- HfNiPdAl (space group P6₃mc): r2SCAN field gradient Vzz (Al) 3.90 ×10²¹ V/m², field gradient's asymmetry (Al) 0.00, quadrupole coupling size (Al) 13.8 MHz, highest NQR line (Al) 4.15 MHz
- MgPd₃Au₂ (space group P-62m): r2SCAN field gradient Vzz (Mg) -0.27 ×10²¹ V/m², field gradient's asymmetry (Mg) 0.00, quadrupole coupling size (Mg) 1.28 MHz, highest NQR line (Mg) 0.384 MHz, field gradient Vzz (Pd) 1.14 ×10²¹ V/m²
- TiCu4In (space group F-43m): r2SCAN field gradient Vzz (Ti) 0.85 ×10²¹ V/m², field gradient's asymmetry (Ti) 0.00, quadrupole coupling size (Ti) 5.09 MHz, highest NQR line (Ti) 1.09 MHz, field gradient Vzz (Cu) -5.57 ×10²¹ V/m², field gradient's asymmetry (Cu) 0.02
- Cs₃GaBr₄ (space group Pmn2₁): r2SCAN+rVV10 field gradient Vzz (Ga) 5.15 ×10²¹ V/m², field gradient's asymmetry (Ga) 0.69, quadrupole coupling size (Ga) 21.3 MHz, highest NQR line (Ga) 11.5 MHz